Computed values

At the DFT-HSE06 level, the (10-10) surface of MgLa3Zn4 (R-3m) (7.3 Å film) shows a computed E_gap of 0.00 eV.
According to DFT-PBEsol, CdCuPd2 (#123) has a formation enthalpy of -0.28 eV per atom.
At the DFT-r2SCAN level, CrMn2ZnN (P4/mmm) shows a principal EFG component V_zz at the N site of -2.38 ×10²¹ V/m², an electric field gradient asymmetry η at the nitrogen nucleus of 0.00, a size of the N NMR quadrupolar coupling C_Q of 1.18 MHz and a max. NQR freq. (N) of 0.881 MHz.
According to DFT-r2SCAN, calcium chromate (#63) has a bulk modulus B of 46 GPa. In the lab, CaCrO4 (I41/amd) shows a bulk modulus of 103.7 GPa.